* rhombohedral Cs₂U₃OsO₁₂ (R3̄m): r²SCAN average atomic basin volume of cesium from Bader analysis 40.5 Å³, average atomic basin volume of uranium from Bader analysis 14.7 Å³, average atomic basin volume of osmium from Bader analysis 10.6 Å³, average atomic basin volume of oxygen from Bader analysis 15.9 Å³
* Fe2Ir5Ni2 (C2/m), (100) surface, 10.5 Å film: LDA (remark: not the ground state) computed Eg 0.00 eV
* cubic MgO (Fm3̄m), N substitutional on O: r²SCAN (remark: N_O(+4) may not be converged) (4+/3+) level relative to the valence band maximum -0.62 eV
* tetragonal Ba₃Cu₂O₆ (I4/mmm): HSE06 computed Eg 0.85 eV
* monoclinic Y₂S₃ (C2/c): r2SCAN+rVV10 computed Eg 2.11 eV [lab value: Y2S3 (monoclinic, P21/m): band gap 2.58 eV]
* monoclinic C₁₄H₁₀HgN₆S₂ (C2/c): r2SCAN+rVV10 Hg-projected mean phonon frequency 68 cm^-1, C-projected mean phonon frequency 842 cm^-1, N-projected mean phonon frequency 622 cm^-1, H-projected mean phonon frequency 1663 cm^-1, S-projected mean phonon frequency 240 cm^-1
* Hf2AsP (R3m), (11-20) surface, 9.1 Å film: mBEEF (remark: doubtful: it includes the strain energy of another functional's geometry) surface energy γ 1.67 J/m2
* rhombohedral Rb₂InBiCl₆ (R3): SevenNet-l3i5 (machine-learned potential) E_f -1.42 eV/atom
* rhombohedral RbLaIn₂I₆ (R3): PET-MAD-S 1.6 (machine-learned potential) volume per atom 49.5 Å^3/atom
* tetragonal Tl₄MnCl₆ (P4/mnc): r2SCAN+U+rVV10 volume per atom 27.7 Å^3/atom
* orthorhombic Cu₂SO₄ (Fddd): r2SCAN+rVV10 stiffness coefficient c44 15.4 GPa, stiffness coefficient c55 20.9 GPa, stiffness coefficient c66 20.0 GPa
* ScCr2B2 (I4/mmm): r²SCAN interband ε2 at 3 eV 22, interband ε2 at 5 eV 9.8
* MgCdS2 (Cm): r²SCAN centre wavenumber of the strongest Raman band 80 cm^-1, area percentage of the strongest Raman peak 41, differential Raman cross section per unit volume of the strongest line 100 ×10⁻⁹ per cm per sr, Raman scattering efficiency integrated over the whole spectrum 250 ×10⁻⁹ per cm per sr, average ion-clamped dielectric constant 4.51
* rhombohedral Sr₃AgSbO₆ (R3̄c), at T = 600 K: r²SCAN median mean free path Λ of thermal energy carriers 4.4 nm, median phonon group velocity (heat-carrying modes) 2.3 km s⁻¹, median heat-carrier lifetime 1.6 ps
* MgZn7Se8 (F-43m): r²SCAN E_f -0.92 eV/atom
* orthorhombic CrWN₂ (Amm2), (011) slab, terminated by 2 N over W and, on the other side, terminated by Cr over W: r²SCAN average surface energy 2.93 J/m2, mean direction-averaged surface stress (tensile positive) 7.4 N/m
* trigonal Cd₅ZnS₄Te₂ (P3m1), Se substitutional on Te (site 2 of 2), site fraction 1/8: M05 computed widest band gap in the vicinity of the Fermi level 1.712 eV, computed HOMO-LUMO gap 1.712 eV
* tetragonal HfCrAl₅ (P4/mmm): r²SCAN intraband plasma frequency 5.14 eV, rms band velocity at the Fermi level 6.91 ×10⁵ m/s, ρλ 13.5 ×10⁻¹⁶ Ω m², lowest plasma frequency ωp 4.99 eV, maximum plasma energy ħω_p 5.44 eV, electrical resistivity times electron mean free path (ρ·λ) for transport along the best axis 12.1 ×10⁻¹⁶ Ω m²
* orthorhombic CaCo₂SiC (Cmcm): r²SCAN computed Eg 0.00 eV
* orthorhombic BaSrInSn (Amm2): r²SCAN spectral reflectance R(λ) at 450 nm 48 %, spectral reflectance R(λ) at 550 nm 45 %, spectral reflectance R(λ) at 633 nm 43 %, spectral reflectance R(λ) at 650 nm 42 %
* Cs2KMn(CN)6 (P21/c): r2SCAN shifted to the HSE06 gap refractive index extrapolated to infinite wavelength 1.59, ε∞ 2.52, RI at 589 nm 1.61, birefringence Δn at long wavelengths 0.013, optical birefringence at 589 nm 0.015, direct-transition absorption onset at α = 1 × 10⁴ cm⁻¹ 2.70 eV
* ZrAgAu (P-6m2): r²SCAN number of 4d electrons per zirconium atom in filled states 3.2, occupied Zr 4d band center relative to the Fermi level -1.86 eV, number of 4d electrons per silver atom in filled states 9.7, occupied Ag 4d band center relative to the Fermi level -5.05 eV, number of 5d electrons per gold atom in filled states 9.6, occupied Au 5d band center relative to the Fermi level -4.79 eV
* chalcopyrite LiGaTe₂ (I4̄2d): optB88-vdW volume per atom 30.3 Å^3/atom
* orthorhombic YAu₂Zn (Pnma): r²SCAN Y-4d N(EF) per eV per Y atom 1.02, Au-5d N(EF) per eV per Au atom 0.072, Zn-3d N(EF) per eV per Zn atom 0.008
* rhombohedral HfTaC₂ (R3̄m): r²SCAN E_f -0.91 eV/atom
* rhombohedral La₃Ir₇Pd₂ (R3̄m): r²SCAN bulk modulus B 192 GPa
* ScMgGe2 (P4/mmm): r²SCAN stiffness coefficient c11 93.6 GPa, stiffness coefficient c12 71.2 GPa, stiffness coefficient c13 53.7 GPa, stiffness coefficient c33 155 GPa, stiffness coefficient c44 20.0 GPa, stiffness coefficient c66 44.1 GPa
* HfTeO5 (C2/c): r²SCAN conduction-band Fröhlich electron–phonon coupling constant 1.98, polaron binding energy for electrons 145 meV, e⁻ polaron eff. mass 0.84 m0, valence-band Fröhlich constant 3.74, polaron binding energy Ep (holes) 282 meV, m_pol (holes) 5.1 m0
* Bi2ZnO4 (C2/m), holes: HSE06+SOC largest ratio of power factor to scattering time at 300 K 6.0 ×10¹⁰ W/(m K² s), largest ratio of power factor to scattering time at 600 K 20 ×10¹⁰ W/(m K² s), largest ratio of power factor to scattering time at 900 K 37 ×10¹⁰ W/(m K² s)
* tetragonal CaScAl₂ (P4/mmm): r²SCAN E_f -0.33 eV/atom
* monoclinic RbLu(SO₄)₂ (P2/c): r²SCAN root-mean-square displacement of Rb along one axis at 298 K 0.136 Å, root-mean-square displacement of Lu along one axis at 298 K 0.082 Å, root-mean-square displacement of S along one axis at 298 K 0.085 Å, root-mean-square displacement of O along one axis at 298 K 0.113 Å
* triclinic Cu₂Zn₃(SO₄)₂(OH)₆·4H₂O (P1̄): r²SCAN first-order pressure coefficient of the electronic gap -18.2 meV/GPa, computed ∂Eg/∂(ln V) 0.75 eV, computed direct-gap volume deformation potential aV 0.82 eV, logarithmic volume derivative of the magnetic moment 0.02, incompressibility K 41.3 GPa